First-principles data

Task: estimate the r2SCAN result for MgHfAlB6 (P6mm).
Answer: conventional cell volume (Z = 1) 83.70 Å³ and volume per atom 9.300 Å³

Task: estimate the rMS-RPBEl result for ZnGeH6 (R-3, #148).
Answer: unit cell volume (hexagonal axes, Z = 3) 251.0 Å³

Q: What does r2SCAN give for ScZr4Co5 (P4/mmm, #123)?
A: The cell volume V is 163.7 Å³ and the number of atoms in the cell is 10.

Task: estimate the PBEsol result for HfTa2NbC4 (Cm).
Answer: unit cell volume (Z = 2) 179.8 Å³